Task: estimate the r²SCAN result for YC6 in Pm-3m, no. 221 (in the unit cell of YB6).
Answer: mean distance to the nearest neighbour 1.540 Å and mean distance from the C site to its 5 nearest neighbours 1.837 Å

Task: estimate the PBEsol result for the (110) surface of SnGeO4 in I41md (4.6 Å film).
Answer: mean distance to the nearest neighbour 1.881 Å, distance between the film's outermost nuclei 4.313 Å and shortest distance between two atoms 1.826 Å

Task: estimate the PBEsol result for CdAgSb in F-43m, no. 216 (in the unit cell of MgAgSb).
Answer: mean distance to the nearest neighbour 2.802 Å and mean distance from the Cd site to its 4 nearest neighbours 2.802 Å

Task: estimate the PBE result for a (100)-oriented surface of RuAl2 in I4/mmm, no. 139 (d_slab = 7.9 Å).
Answer: mean distance to the nearest neighbour 2.579 Å, distance between the film's outermost nuclei 6.299 Å and shortest distance between two atoms 2.506 Å

Task: estimate the PBEsol result for PdAgSn2 in P-3m1, no. 164 (in the unit cell of PdNiSn2).
Answer: mean distance to the nearest neighbour 2.622 Å and mean distance from the Ag site to its 8 nearest neighbours 2.682 Å

Task: estimate the PBEsol result for PtTe in P63/mmc, no. 194 (in the unit cell of ZrTe).
Answer: mean distance to the nearest neighbour 2.898 Å and mean distance from the Pt site to its 6 nearest neighbours 2.898 Å

Task: estimate the r²SCAN result for HfZrW2N4 in I-4m2 (on the lattice of HfZrTi2N4).
Answer: mean distance to the nearest neighbour 2.184 Å and mean distance from the W site to its 6 nearest neighbours 2.200 Å

Q: What does r²SCAN give for Na2HgI4 in P-42m (on the lattice of Ag2HgI4)?
A: The mean distance to the nearest neighbour is 2.851 Å and the mean distance from the Na site to its 4 nearest neighbours is 2.936 Å.

Task: estimate the PBEsol result for body-centered cubic elemental potassium (remark: doubtful).
Answer: mean distance to the nearest neighbour 4.512 Å, lattice constant a 5.209 Å and mean distance from the K site to its 8 nearest neighbours 4.512 Å
Measurements on it find a = 5.2 Å.

Q: What does PBE give for a (110)-oriented surface of MgHfN2 in I-42d, no. 122 (d_slab = 6.9 Å)?
A: The mean distance to the nearest neighbour is 2.017 Å, the distance between the film's outermost nuclei is 5.265 Å and the shortest distance between two atoms is 1.932 Å.

Q: What does PBE give for a (10-10)-oriented surface of GaSc2N3 in P-3m1, no. 164 (d_slab = 5.5 Å)?
A: The mean distance to the nearest neighbour is 1.968 Å, the distance between the film's outermost nuclei is 5.106 Å and the shortest distance between two atoms is 1.861 Å.

Q: What does PBEsol give for LiHg in Pm-3m, no. 221 (in the unit cell of LiAg)?
A: The mean distance to the nearest neighbour is 2.688 Å and the mean distance from the Hg site to its 8 nearest neighbours is 2.688 Å.

Q: What does PBE give for a (110)-oriented surface of KNaGeF6 in F-43m, no. 216 (d_slab = 11.7 Å)?
A: The mean distance to the nearest neighbour is 1.980 Å, the distance between the film's outermost nuclei is 11.28 Å and the shortest distance between two atoms is 1.795 Å.

Task: estimate the r²SCAN result for Ga4AlP5 in R3m, no. 160 ([11-20], [1-100] shear strain component = +2.25%).
Answer: mean distance to the nearest neighbour 2.352 Å, shortest distance from Al to its first shell of neighbours 2.353 Å and longest distance from Al to its first shell of neighbours 2.369 Å

Task: estimate the PBEsol result for a 2D sheet of Cr2I5Br.
Answer: mean distance to the nearest neighbour 2.615 Å, height between the outermost atoms 3.149 Å, lattice constant a 6.804 Å, lattice constant b 11.55 Å, mean distance from I to its 2 nearest neighbours 2.685 Å and mean distance from Br to its 2 nearest neighbours 2.500 Å

Q: What does r²SCAN give for Hf2ZrNbO8 in P-4m2, no. 115 (ε = +1.5% along [110], all other strain components zero)?
A: The mean distance to the nearest neighbour is 2.059 Å, the shortest distance from Zr to its first shell of neighbours is 2.072 Å and the longest distance from Zr to its first shell of neighbours is 2.072 Å.

Q: What does PBEsol give for cubic cesium tribromogermanate (in the unit cell of CsCdBr3)?
A: The mean distance to the nearest neighbour is 2.971 Å and the mean distance from the Ge site to its 6 nearest neighbours is 2.744 Å.

Q: What does PBEsol give for MgCuBi in F-43m, no. 216 (in the unit cell of MgCuSn)?
A: The mean distance to the nearest neighbour is 2.666 Å and the mean distance from the Bi site to its 4 nearest neighbours is 2.666 Å.

Task: estimate the PBEsol result for Ba2CuO2Br in R-3m (on the lattice of Ba2CuO2Cl).
Answer: mean distance to the nearest neighbour 2.288 Å and mean distance from the Br site to its 6 nearest neighbours 3.333 Å

Task: estimate the PBEsol result for 3C-metallic silver ([110], [001] shear strain component = +3%).
Answer: mean distance to the nearest neighbour 2.835 Å, shortest distance from Ag to its first shell of neighbours 2.835 Å and longest distance from Ag to its first shell of neighbours 2.896 Å